First-principles data

- CuCl (Fm-3m): r²SCAN unit cell volume 131.5 Å³, number of atoms in the cell 8, volume per atom 16.44 Å³
- pyrochlore Hf2Lu2O7 (Fd-3m, No. 227): SCAN+rVV10 unit cell volume (Z = 8) 1092 Å³